Simulation summary

Ni₂CoRu (R-3m, no. 166)
functional: optPBE-vdW
magnetic moment: 0.60 μB/atom

cubic antiperovskite Mg₃PN
functional: r²SCAN
magnetic moment: 0.00 μB/atom

Mn₂Na₃P₃ (Imma, no. 74)
functional: r²SCAN
magnetic moment: 0.00 μB/atom

Zn₃Cs₂F₈ (C2/m, no. 12)
functional: r²SCAN
magnetic moment: 0.00 μB/atom